Formula & Symmetry & Method & Result \\
\hline
Ag₃AsSe₄ & P4̄3m & r2SCAN+rVV10 & Ag 4d projected DOS at the Fermi level (states/eV per Ag atom) 0.19; As 4s projected DOS at the Fermi level (states/eV per As atom) 0.057; As 4p projected DOS at the Fermi level (states/eV per As atom) 0.022; Se 4p projected DOS at the Fermi level (states/eV per Se atom) 0.45 \\
Ac₂SeTeBr₂ & P3̄m1 & M06-SX & computed bandgap energy 1.3 eV \\
RbAgMg₂F₆ & P4/mmm & DFT (r2SCAN) & V_zz at the Rb nucleus 0.052 ×10²¹ V/m²; rubidium electric field gradient (EFG) asymmetry parameter 0.00; Rb NQCC (absolute value) 0.167 MHz; position of the highest-frequency peak in the rubidium NQR spectrum 0.084 MHz; V_zz at the Ag nucleus 0.065 ×10²¹ V/m²; silver electric field gradient (EFG) asymmetry parameter 0.00 \\
K₂YBiTe₄ & P2/m & hybrid DFT (HSE06) & computed bandgap energy 2.2 eV \\
VMn3C & P4/mmm & DFT (r2SCAN) & largest local moment 3.79 μB; volume magnetization μ_0M 0.00 T; magnitude of the spin polarisation of the Fermi-level density of states 0.00 %; energy of the lowest non-ferromagnetic order relative to the ferromagnetic state -119 meV per magnetic atom \\
RhPd₃Pt₂ & P4/mmm & DFT (r2SCAN) & V_zz at the Rh nucleus -2.17 ×10²¹ V/m²; rhodium electric field gradient (EFG) asymmetry parameter 0.00 \\
CaMg₁₀Ag₂ & Fmmm & DFT (r2SCAN) & interband imaginary permittivity ε″ at 0.5 eV 138; interband imaginary permittivity ε″ at 0.75 eV 65; interband imaginary permittivity ε″ at 1 eV 34; interband imaginary permittivity ε″ at 1.25 eV 26; interband imaginary permittivity ε″ at 1.5 eV 20; interband imaginary permittivity ε″ at 2 eV 14 \\
Pt2Au3 & R-3m & DFT (r2SCAN) & shear modulus G 40.7 GPa; Young's modulus of elasticity 114 GPa; Poisson ratio 0.40; theoretical density 19.7 g/cm3; B 199 GPa; A_U 1.1 \\